Simulation summary

DFT (r2SCAN) run on MnGa2Se4 (I-42m) finished: average spin moment m_s per Mn site including the moments it induces = 5 μB
r2SCAN+U run on PbFe3PO14SH6 (R3m) finished: average spin moment m_s per Fe site including the moments it induces = 5 μB
r2SCAN+U run on NiLu2GeO6 (R-3) finished: average spin moment m_s per Ni site including the moments it induces = 2 μB
DFT (r2SCAN) run on CoSr2O2Cl2 (I4/mmm) finished: average spin moment m_s per Co site including the moments it induces = 2.84 μB